Calculated properties

Nb2SnReSe8 in Cm, no. 8, [010] axis strained uniaxially by +2.25% by PBEsol+DMFT → electronic heat capacity coefficient γ 12.19 mJ/(mol K²)
Ti3P in P42/n, no. 86 by r2SCAN → energy above hull 0.0 meV/atom, cohesive energy 5.29 eV/atom, states at Fermi level 0.61 per eV per atom, unenhanced Sommerfeld coefficient 5.76 mJ/(mol K²), density 4.72 g/cm³ [lab value: density 4.624 g/cm³ (X-ray)]
V3WSe8 in Cm, no. 8 by r²SCAN+rVV10 → isochoric heat capacity (50 K) 67 J/(mol K), isochoric heat capacity (100 K) 169 J/(mol K), isochoric heat capacity (200 K) 252 J/(mol K), isochoric heat capacity (298 K) 276 J/(mol K), isochoric heat capacity (600 K) 293 J/(mol K), isochoric heat capacity (1000 K) 298 J/(mol K)
Rh5SnGe in P4/mmm, no. 123 by r2SCAN → energy above hull 94 meV/atom, cohesive energy 5.18 eV/atom, states at Fermi level 0.78 per eV per atom, unenhanced Sommerfeld coefficient 12.81 mJ/(mol K²), density 10.94 g/cm³, formation energy with spin-orbit coupling -0.269 eV/atom
NaAg5Br8 in I-4, no. 82 by r²SCAN+rVV10 → energy above hull 30 meV/atom, cohesive energy 2.62 eV/atom, states at Fermi level 0.70 per eV per atom, unenhanced Sommerfeld coefficient 23.2 mJ/(mol K²), density 5.72 g/cm³
Co2NiAl in Fm-3m, no. 225, [111] axis strained uniaxially by -0.8% by PBEsol+DMFT → electronic heat capacity coefficient γ 50.80 mJ/(mol K²)
SrMo2O4(PO4)2 in P21/c, no. 14, element: Sr by r²SCAN, harmonic → ratio of the lowest phonon gap's upper edge to its lower (1 if there is no gap) by r2SCAN 1.09, zero-point energy by r2SCAN 86.7 meV per atom, vibrational entropy at 298 K by r2SCAN 301 J/(mol K), mean frequency of Sr's vibrations by r2SCAN 99 cm⁻¹, mean force constant of Sr by r2SCAN 67 N/m, root-mean-square displacement of Sr along one axis at 0 K by r2SCAN 0.0489 Å
YFeGa in P4/nmm by PBEsol+DMFT → electronic heat capacity coefficient γ 6.936 mJ/(mol K²)
CsV2Br6 in C2/m, no. 12 by r²SCAN+U+rVV10 → energy above hull 59 meV/atom, states at Fermi level 0.41 per eV per atom, unenhanced Sommerfeld coefficient 8.73 mJ/(mol K²), density 3.78 g/cm³
Cu2GeTe3 in Fdd2, no. 43 by r²SCAN+rVV10 → energy above hull 19 meV/atom, cohesive energy 3.40 eV/atom, states at Fermi level 0.07 per eV per atom, unenhanced Sommerfeld coefficient 1.02 mJ/(mol K²), density 6.11 g/cm³, formation energy with spin-orbit coupling -0.088 eV/atom [lab value: Cu2GeTe3 (phase not stated): formation enthalpy -92 kJ/mol, or -0.159 eV/atom (298 K, EMF); Cu2GeTe3 (tetragonal ZnS-type): density 6.168 g/cm³ (X-ray)]
amorphous Ge40Te45Se15 by r²SCAN+rVV10 (remark: a learned potential made the glass) → vibrational entropy at 300 K 5.41 k_B per atom, zero-point energy 22.1 meV/atom
TbMnO3 in Pnma by r²SCAN+U → isochoric heat capacity (50 K) 14.5 J/(mol K), isochoric heat capacity (100 K) 39.0 J/(mol K), isochoric heat capacity (200 K) 78.5 J/(mol K), isochoric heat capacity (298 K) 98.5 J/(mol K), isochoric heat capacity (600 K) 117.0 J/(mol K), isochoric heat capacity (1000 K) 122.0 J/(mol K)
Nb3ZnN in Cmcm by r2SCAN → energy above hull 60 meV/atom, cohesive energy 5.78 eV/atom, states at Fermi level 0.44 per eV per atom, unenhanced Sommerfeld coefficient 5.15 mJ/(mol K²), density 8.24 g/cm³
ε-Cu15Si4 by r2SCAN → energy above hull 2 meV/atom, cohesive energy 4.14 eV/atom, states at Fermi level 0.20 per eV per atom, unenhanced Sommerfeld coefficient 8.7 mJ/(mol K²), density 7.97 g/cm³ [lab value: density 7.78 g/cm³ (cubic)]
Mg2NiGaO6 in R3, no. 146 by PBEsol+DMFT → electronic heat capacity coefficient γ 8.64 mJ/(mol K²)
Th5SbTe4 in P4/mmm, no. 123 by r²SCAN+rVV10, harmonic → top of the phonon spectrum by r2SCAN 142 cm⁻¹, vibrational entropy at 298 K by r2SCAN 441 J/(mol K), most imaginary phonon (negative, or 0 if there is none) by r2SCAN 0 cm⁻¹, root-mean-square displacement of Te along one axis at 0 K by r2SCAN 0.0358 Å, mean frequency of Te's vibrations by r2SCAN 109 cm⁻¹, mean force constant of Te by r2SCAN 92 N/m